| Crystal | Symmetry | Case | Functional | Result |
|---|---|---|---|---|
| cubic TiRh7 | No. 225 | +3% biaxial strain in the (001) plane | PET-MAD-S 1.6 (machine-learned potential) | wavenumber of the lowest-lying optical phonon at the Brillouin zone centre (negative if imaginary) 79.28 1/cm |
| antiperovskite Sr3SnO | - | - | DFT (PBEsol) | wavenumber of the lowest-lying optical phonon at the Brillouin zone centre (negative if imaginary) 85.85 1/cm |
| rhombohedral Na3AuC4N4 | No. 161 | - | DFT (r2SCAN) | wavenumber of the lowest-lying optical phonon at the Brillouin zone centre (negative if imaginary) 26.94 1/cm; orientationally averaged electronic relative permittivity εr,∞ 2.740; polarization-averaged long-wavelength refractive index 1.655; signed birefringence (nε − nω) -0.054 |
| β-Mg2V2O7 | - | - | DFT (PBEsol) | wavenumber of the lowest-lying optical phonon at the Brillouin zone centre (negative if imaginary) 66.56 1/cm; orientationally averaged electronic relative permittivity εr,∞ 4.049; polarization-averaged long-wavelength refractive index 2.012 |
| tetragonal ordered Mg0.25Hg0.25Zn0.5Te | No. 115 | - | HISS | wavenumber of the lowest-lying optical phonon at the Brillouin zone centre (negative if imaginary) 32.75 1/cm |
| ZnHg3S2Te2 | R3m | on the lattice of CdHg3S2Te2 | DFT (PBEsol) | wavenumber of the lowest-lying optical phonon at the Brillouin zone centre (negative if imaginary) 21.51 1/cm |
| K2PtS2 | Immm | +2% biaxial strain in the (010) plane | DFT (r2SCAN) | wavenumber of the lowest-lying optical phonon at the Brillouin zone centre (negative if imaginary) 86.66 1/cm; orientationally averaged electronic relative permittivity εr,∞ 5.013; polarization-averaged long-wavelength refractive index 2.239 |
| β-white P | - | at 0.5 GPa | rVV10 | wavenumber of the lowest-lying optical phonon at the Brillouin zone centre (negative if imaginary) 23.51 1/cm |